{"compound": "CuAu-ordered Ga2AsP", "space_group": "P-4m2", "method": "GFN1-xTB (tight binding)", "E_mix (ref. GaAs and GaP, both F-43m) [meV atom⁻¹]": -20.54}